Simulation summary

Within r²SCAN+rVV10, CeTeS [Pnma] is found to have an energy above hull (E_hull) of 85 meV per atom, an E_coh of 5.09 eV/atom, a density of states at the Fermi level of 0.39 per eV per atom, a γ_band of 2.79 mJ/(mol K²), a density ρ of 6.64 g cm⁻³ and a heat of formation with spin-orbit effects included of -1.788 eV/atom.
ZrMnNi4 [F-43m] was studied in r²SCAN, where its energy above hull (E_hull) equals 0.0 meV per atom, its E_coh equals 4.98 eV/atom, its density of states at the Fermi level equals 0.62 per eV per atom, its γ_band equals 8.76 mJ/(mol K²) and its density ρ equals 8.24 g cm⁻³.
YGa5 [Cmmm] was studied in r²SCAN, where its energy above hull (E_hull) equals 128 meV per atom, its E_coh equals 3.32 eV/atom, its density of states at the Fermi level equals 0.38 per eV per atom, its γ_band equals 5.40 mJ/(mol K²) and its density ρ equals 6.46 g cm⁻³.
Within r²SCAN, Ni15InAl4 [P4/mmm] is found to have an energy above hull (E_hull) of 19 meV per atom, an E_coh of 4.67 eV/atom, a density of states at the Fermi level of 0.54 per eV per atom, a γ_band of 25.6 mJ/(mol K²) and a density ρ of 8.11 g cm⁻³.
Within r²SCAN, Mg2Pd6Te [P-62m] is found to have an energy above hull (E_hull) of 102 meV per atom, an E_coh of 3.80 eV/atom, a density of states at the Fermi level of 0.27 per eV per atom, a γ_band of 5.76 mJ/(mol K²), a density ρ of 9.25 g cm⁻³ and a heat of formation with spin-orbit effects included of -0.422 eV/atom.
Within r²SCAN+rVV10, Rb2UTe4 [I4/mmm] is found to have an energy above hull (E_hull) of 156 meV per atom, an E_coh of 3.43 eV/atom, a density of states at the Fermi level of 0.24 per eV per atom, a γ_band of 3.99 mJ/(mol K²), a density ρ of 4.93 g cm⁻³ and a heat of formation with spin-orbit effects included of -0.933 eV/atom.
La2CuAl7 [P4mm] was studied in r²SCAN, where its energy above hull (E_hull) equals 0.0 meV per atom, its E_coh equals 4.15 eV/atom, its density of states at the Fermi level equals 0.27 per eV per atom, its γ_band equals 6.3 mJ/(mol K²) and its density ρ equals 4.33 g cm⁻³.
Within r²SCAN, PdCu2Ag [P4/mmm] is found to have an energy above hull (E_hull) of 59 meV per atom, an E_coh of 3.72 eV/atom, a density of states at the Fermi level of 0.26 per eV per atom, a γ_band of 2.48 mJ/(mol K²) and a density ρ of 10.3 g cm⁻³.
Cu3Ag2Au2 [C2/m] was studied in r²SCAN, where its energy above hull (E_hull) equals 49 meV per atom, its E_coh equals 3.47 eV/atom, its density of states at the Fermi level equals 0.27 per eV per atom, its γ_band equals 4.41 mJ/(mol K²), its density ρ equals 12.69 g cm⁻³ and its heat of formation with spin-orbit effects included equals -0.008 eV/atom.
La2NiGa7 [P-4m2] was studied in r²SCAN, where its energy above hull (E_hull) equals 63 meV per atom, its E_coh equals 3.83 eV/atom, its density of states at the Fermi level equals 0.36 per eV per atom, its γ_band equals 8.4 mJ/(mol K²) and its density ρ equals 7.07 g cm⁻³.
Within r²SCAN, Rb3Cr2US6 [C2/m] is found to have an energy above hull (E_hull) of 45 meV per atom, an E_coh of 4.08 eV/atom, a density of states at the Fermi level of 0.11 per eV per atom, a γ_band of 3.0 mJ/(mol K²), a density ρ of 4.55 g cm⁻³ and a heat of formation with spin-orbit effects included of -1.377 eV/atom.
Rh8SnSb2 [Immm] was studied in r²SCAN, where its energy above hull (E_hull) equals 51 meV per atom, its E_coh equals 4.97 eV/atom, its density of states at the Fermi level equals 0.54 per eV per atom, its γ_band equals 14.1 mJ/(mol K²), its density ρ equals 11.14 g cm⁻³ and its heat of formation with spin-orbit effects included equals -0.253 eV/atom.
Within r²SCAN, Ba5Ge3 [P4/ncc] is found to have an energy above hull (E_hull) of 14 meV per atom, an E_coh of 3.37 eV/atom, a density of states at the Fermi level of 0.17 per eV per atom, a γ_band of 3.28 mJ/(mol K²) and a density ρ of 4.91 g cm⁻³.
Within r²SCAN, Sc4HfP5 [Immm] is found to have an energy above hull (E_hull) of 5 meV per atom, an E_coh of 5.60 eV/atom, a density of states at the Fermi level of 0.18 per eV per atom, a γ_band of 4.2 mJ/(mol K²), a density ρ of 4.60 g cm⁻³ and a heat of formation with spin-orbit effects included of -1.662 eV/atom.
Within r²SCAN, La2NiRh3Ga4 [P-4m2] is found to have an energy above hull (E_hull) of 40 meV per atom, an E_coh of 4.80 eV/atom, a density of states at the Fermi level of 0.60 per eV per atom, a γ_band of 14.2 mJ/(mol K²) and a density ρ of 8.29 g cm⁻³.
Within r²SCAN, Cu3Te2Se [Imm2] is found to have an energy above hull (E_hull) of 28 meV per atom, an E_coh of 3.23 eV/atom, a density of states at the Fermi level of 0.71 per eV per atom, a γ_band of 10.08 mJ/(mol K²), a density ρ of 6.27 g cm⁻³ and a heat of formation with spin-orbit effects included of -0.099 eV/atom.
Within r²SCAN, Cs4TlPb3F12 [Im-3m] is found to have an energy above hull (E_hull) of 43 meV per atom, an E_coh of 3.79 eV/atom, a density of states at the Fermi level of 0.17 per eV per atom, a γ_band of 7.8 mJ/(mol K²), a density ρ of 5.94 g cm⁻³ and a heat of formation with spin-orbit effects included of -2.539 eV/atom.
Within r²SCAN, GdPdCd [P-62m] is found to have an energy above hull (E_hull) of 0.0 meV per atom, an E_coh of 3.75 eV/atom, a density of states at the Fermi level of 0.60 per eV per atom, a γ_band of 4.23 mJ/(mol K²) and a density ρ of 9.47 g cm⁻³.
Within r²SCAN, Y3CrGa3Ge2 [P-62m] is found to have an energy above hull (E_hull) of 43 meV per atom, an E_coh of 4.25 eV/atom, a density of states at the Fermi level of 0.21 per eV per atom, a γ_band of 4.50 mJ/(mol K²) and a density ρ of 6.23 g cm⁻³.
HfZr3Mo8 [R3m] was studied in r²SCAN, where its energy above hull (E_hull) equals 0.0 meV per atom, its E_coh equals 5.85 eV/atom, its density of states at the Fermi level equals 0.52 per eV per atom, its γ_band equals 14.6 mJ/(mol K²), its density ρ equals 9.28 g cm⁻³ and its heat of formation with spin-orbit effects included equals -0.140 eV/atom.
Within r²SCAN, Ce2PuHf3N6 [C2/m] is found to have an energy above hull (E_hull) of 11 meV per atom, an E_coh of 6.77 eV/atom, a density of states at the Fermi level of 0.58 per eV per atom, a γ_band of 16.6 mJ/(mol K²), a density ρ of 11.75 g cm⁻³ and a heat of formation with spin-orbit effects included of -1.855 eV/atom.
Within r²SCAN, LaCu2Si [P63/mmc] is found to have an energy above hull (E_hull) of 83 meV per atom, an E_coh of 4.52 eV/atom, a density of states at the Fermi level of 0.38 per eV per atom, a γ_band of 3.60 mJ/(mol K²) and a density ρ of 6.56 g cm⁻³.
Pd2ZnAl3 [P4/mmm] was studied in r²SCAN, where its energy above hull (E_hull) equals 83 meV per atom, its E_coh equals 3.99 eV/atom, its density of states at the Fermi level equals 0.18 per eV per atom, its γ_band equals 2.52 mJ/(mol K²) and its density ρ equals 6.89 g cm⁻³.
HfRuPtAl [I-4m2] was studied in r²SCAN, where its energy above hull (E_hull) equals 66 meV per atom, its E_coh equals 6.45 eV/atom, its density of states at the Fermi level equals 0.20 per eV per atom, its γ_band equals 1.92 mJ/(mol K²), its density ρ equals 13.29 g cm⁻³ and its heat of formation with spin-orbit effects included equals -0.969 eV/atom.
Zr2TiAg [P4/mmm] was studied in r²SCAN, where its energy above hull (E_hull) equals 24 meV per atom, its E_coh equals 4.78 eV/atom, its density of states at the Fermi level equals 0.80 per eV per atom, its γ_band equals 7.56 mJ/(mol K²) and its density ρ equals 6.99 g cm⁻³.
Within r²SCAN, GdPaRh2 [P21/m] is found to have an energy above hull (E_hull) of 0.0 meV per atom, an E_coh of 6.20 eV/atom, a density of states at the Fermi level of 0.63 per eV per atom, a γ_band of 5.96 mJ/(mol K²), a density ρ of 11.42 g cm⁻³ and a heat of formation with spin-orbit effects included of -0.905 eV/atom.
Y3Ni2RhIn3 [P-62m] was studied in r²SCAN, where its energy above hull (E_hull) equals 36 meV per atom, its E_coh equals 4.43 eV/atom, its density of states at the Fermi level equals 0.94 per eV per atom, its γ_band equals 19.89 mJ/(mol K²) and its density ρ equals 7.47 g cm⁻³.
Ba2MgZn2 [C2/c] was studied in r²SCAN, where its energy above hull (E_hull) equals 36 meV per atom, its E_coh equals 1.88 eV/atom, its density of states at the Fermi level equals 0.98 per eV per atom, its γ_band equals 11.50 mJ/(mol K²) and its density ρ equals 4.38 g cm⁻³.
Within r²SCAN, CeMnSi2 [Cmcm] is found to have an energy above hull (E_hull) of 0.0 meV per atom, an E_coh of 4.79 eV/atom, a density of states at the Fermi level of 0.70 per eV per atom, a γ_band of 6.60 mJ/(mol K²) and a density ρ of 5.59 g cm⁻³.
TaGa2Al [I4/mmm] was studied in r²SCAN, where its energy above hull (E_hull) equals 66 meV per atom, its E_coh equals 4.53 eV/atom, its density of states at the Fermi level equals 0.15 per eV per atom, its γ_band equals 1.44 mJ/(mol K²), its density ρ equals 9.33 g cm⁻³ and its heat of formation with spin-orbit effects included equals -0.222 eV/atom.
BaCaAu2Ga2 [P-3m1] was studied in r²SCAN, where its energy above hull (E_hull) equals 42 meV per atom, its E_coh equals 3.49 eV/atom, its density of states at the Fermi level equals 0.73 per eV per atom, its γ_band equals 10.26 mJ/(mol K²), its density ρ equals 7.95 g cm⁻³ and its heat of formation with spin-orbit effects included equals -0.731 eV/atom.
Within r²SCAN, PaCr2B6 [Immm] is found to have an energy above hull (E_hull) of 0.0 meV per atom, an E_coh of 6.22 eV/atom, a density of states at the Fermi level of 0.44 per eV per atom, a γ_band of 9.27 mJ/(mol K²), a density ρ of 8.15 g cm⁻³ and a heat of formation with spin-orbit effects included of -0.608 eV/atom.